compound & space group & method & result \\
\hline
InGaAlAs3 & #156 & GGA-PBE & volume of the unit cell (6 atoms) 153.0 Å³ \\
K2HgSeTe & #11 & r²SCAN & volume of the unit cell 377.8 Å³; number of atoms in the cell 10 \\
AgWO4 & #2 & r2SCAN+U & volume of the unit cell 153.6 Å³; number of formula units Z 2 \\
ordered ZnS0.6Te0.4 & #5 & GGA-PBEsol & volume of the unit cell 446.8 Å³; number of atoms in the cell 20 \\
Ti4GeB4N & #160 & r²SCAN & volume of the unit cell (hexagonal axes) 306.9 Å³; number of atoms in the cell 30 \\
HfTiNi2Cu2In2 & I-4 & GGA-PBEsol & volume of the unit cell (32 atoms) 491.4 Å³ \\
6H-Ba3InRu2O9 & - & r²SCAN & volume of the unit cell 423.3 Å³; number of atoms in the cell 30 \\
ErFeC2 & #38 & r²SCAN & volume of the unit cell 95.60 Å³; number of atoms in the cell 8 \\